At the r2SCAN with HSE06 band edges level, N on O's site in BaTi4O9 (Pmmn) (site 4e at 0.25 0.6 0.94) shows a number of unpaired electrons in the +2 charge state of 1, a number of unpaired electrons in the +1 charge state of 0.00 and a number of unpaired electrons in the -1 charge state of 0.00.

At the r2SCAN level, LiMgMnIn14As16 (C2) shows a maximum local moment m$_{max}$ of 4.03 μB, a μ_0M_s of 0.05 T, an unsigned degree of spin polarisation at E$_{F}$ of 61 % and a FM stabilisation energy against the most favourable competing order of 41 meV per magnetic atom.

According to PET-OMAD-S (machine-learned potential), Zn$_{3}$HfMg$_{2}$ (#123) has an average volume per atom of 17 Å3/atom.

At the r2SCAN+rVV10 level, an orthorhombic GeS (100)/rhombohedral KLaO$_{2}$ (0001) stack shows a work of interfacial separation of 0.26 J m-2, a minimum atom–atom distance between film and substrate of 3.26 Å and an interface dipole potential step ΔV of 1.75 eV.